Within r²SCAN+U and HSE06, vanadium trioxide in #2 is found to have a highest polar longitudinal frequency of 820 cm-1.

LiInSiO4 in Pnma was studied in r2SCAN, where its highest polar longitudinal frequency equals 1070 cm-1.

Cs2Pt3Se4 in Fmmm was studied in r²SCAN and r²SCAN+rVV10, where its highest polar longitudinal frequency equals 225 cm-1.

BaFe3(PO4)3 in Imma was studied in r²SCAN+U and HSE06, where its highest polar longitudinal frequency equals 1172 cm-1.

Within r2SCAN, HfIn2TeO8 in #65 is found to have a highest polar longitudinal frequency of 782 cm-1.

cadmium hypophosphite in #15 was studied in r²SCAN and r²SCAN+rVV10, where its highest polar longitudinal frequency equals 2432 cm-1.

germanium(IV) nitride in #220 was studied in r2SCAN, where its highest polar longitudinal frequency equals 884 cm-1.

zinc thioaluminate in #121 was studied in r2SCAN, where its highest polar longitudinal frequency equals 527 cm-1.

Within r2SCAN, WO3 in Pbcn (remark: has imaginary modes) is found to have a highest polar longitudinal frequency of 1050 cm-1.

Within r²SCAN and HSE06, AlNiLa3S7 in #173 is found to have a highest polar longitudinal frequency of 493 cm-1.

InMg2CuS4 in #121 was studied in r2SCAN, where its highest polar longitudinal frequency equals 402 cm-1.

Mg2NiO3 in Immm was studied in PBEsol+U, where its highest polar longitudinal frequency equals 657 cm-1.

Within r²SCAN and r²SCAN+rVV10, Sr2SiSe4 in #40 is found to have a highest polar longitudinal frequency of 435 cm-1.

MgSb4Te7 in P-3m1 was studied in r²SCAN and r²SCAN+rVV10, where its highest polar longitudinal frequency equals 241 cm-1.

zinc-blende GeSi in #216 was studied in r2SCAN, where its highest polar longitudinal frequency equals 416 cm-1.

FePO4·H2O in #15 was studied in r²SCAN+U and HSE06, where its highest polar longitudinal frequency equals 2978 cm-1.

silver metagermanate in #19 was studied in r2SCAN, where its highest polar longitudinal frequency equals 815 cm-1.

NiCrO5P in #15 was studied in r²SCAN+U and HSE06, where its highest polar longitudinal frequency equals 1167 cm-1.

AsOF in #4 was studied in r²SCAN and r²SCAN+rVV10, where its highest polar longitudinal frequency equals 846 cm-1.

Within r2SCAN, Y2CF2 in #164 is found to have a highest polar longitudinal frequency of 589 cm-1.

TiNaKO3 in #15 was studied in r2SCAN, where its highest polar longitudinal frequency equals 866 cm-1.

AlNi2Hf2Sb in #122 was studied in r2SCAN, where its highest polar longitudinal frequency equals 318 cm-1.

Sr3BaTe4 in #221 was studied in r²SCAN and r²SCAN+rVV10, where its highest polar longitudinal frequency equals 160 cm-1.

Sr2(Se2O5)(SeO3) in P-1 was studied in r2SCAN, where its highest polar longitudinal frequency equals 921 cm-1.